Within PET-OMat-S (machine-learned potential), Na2CuP (Cmcm) is found to have a volume of the unit cell of 317.0 Å³, a number of formula units Z of 4 and a volume per atom of 19.81 Å³. Within PET-OMat-S (machine-learned potential), ZrIrZn$_{5}$ (P4/mmm) is found to have a unit cell volume (Z = 1) of 120.2 Å³ and a volume per atom of 17.18 Å³. Within r2SCAN, Y4Pd15Sb (P4/mmm) is found to have a unit-cell volume (20 atoms) of 339.4 Å³. Within HSE06, MgBeH$_{4}$ (Cmcm) is found to have a unit-cell volume (24 atoms) of 213.6 Å³ and a volume per atom of 8.900 Å³.